hexagonal Ir2Sc (#194)
functional: r2SCAN
volume of the conventional unit cell: 795.8 Å³
number of atoms in the cell: 48
volume per atom: 16.58 Å³

orthorhombic BiMn2As (#62)
functional: r2SCAN
cell volume V: 334.4 Å³
number of atoms in the cell: 16

MnTlAs (P4/nmm)
functional: r2SCAN+rVV10
unit cell volume (6 atoms): 141.7 Å³
volume per atom: 23.62 Å³

tetragonal VRb2F4 (#139)
functional: r2SCAN+D3(BJ)
cell volume (Z = 2): 235.6 Å³

MoZn3In8Sn4Sb15Se (Cm)
functional: r2SCAN+rVV10
volume of the unit cell: 2072 Å³
number of atoms in the cell: 64
volume per atom: 32.38 Å³

tetragonal Y2SiSe (#123)
functional: r2SCAN+SOC
unit cell volume (Z = 1): 97.96 Å³

tetragonal ZnAl2Se4 (zinc aluminum selenide) (#121)
functional: LDA
cell volume (Z = 2): 318.6 Å³

rhombohedral GaHf2C (#160)
functional: PET-OMAD-S (machine-learned potential)
volume of the unit cell (hexagonal axes): 191.7 Å³
number of formula units Z: 3

cubic Lu4NO3 (#221)
functional: LDA
volume of the conventional unit cell (Z = 1): 98.32 Å³

tetragonal GaCd2NaSe4 (#121)
functional: PET-MAD-S 1.6 (machine-learned potential)
unit-cell volume: 445.1 Å³
number of atoms in the cell: 16

CaGeO3 perovskite (Pnma)
functional: HSEsol
cell volume V: 201.6 Å³
number of atoms in the cell: 20
volume per atom: 10.08 Å³

orthorhombic BiMnO3 (bismuth manganite) (#62)
functional: r2SCAN
cell volume: 241.6 Å³
number of formula units Z: 4

hexagonal Al5Cu5Sc2 (#187)
functional: r2SCAN
unit cell volume: 537.8 Å³
number of atoms in the cell: 36
volume per atom: 14.94 Å³

In6P3As2Sb (P3m1)
functional: PBEsol
unit cell volume: 333.8 Å³
number of formula units Z: 1

tetragonal NiCo2Si6 (#139)
functional: GFN1-xTB (tight binding)
unit cell volume (18 atoms): 251.7 Å³

CaPtPb2O6 (Cmmm)
functional: mBEEF
unit cell volume (Z = 2): 285.9 Å³

PdTaF6 (Fm-3m)
functional: r2SCAN
unit-cell volume (32 atoms): 632.0 Å³

monoclinic SnPtSc2 (#11)
functional: r2SCAN+rVV10
cell volume V (Z = 2): 164.5 Å³

Y2In2S (R-3m)
functional: PBEsol
volume of the conventional unit cell (hexagonal axes, Z = 3): 382.8 Å³
volume per atom: 25.52 Å³

Mn2FeB2 (P4/mbm)
functional: r2SCAN
volume of the unit cell (10 atoms): 89.30 Å³
volume per atom: 8.930 Å³

monoclinic Sc3LaTe6 (#11)
functional: r2SCAN
unit cell volume: 609.2 Å³
number of atoms in the cell: 20

monoclinic indium niobate
functional: r2SCAN
volume of the conventional unit cell (Z = 2): 145.1 Å³

MgBeO2 (Pna21)
functional: HSE06
conventional cell volume: 144.0 Å³
number of atoms in the cell: 16

monoclinic V2Li3SbO6 (#12)
functional: MACE-MPA-0 (machine-learned potential)
conventional cell volume (Z = 2): 255.9 Å³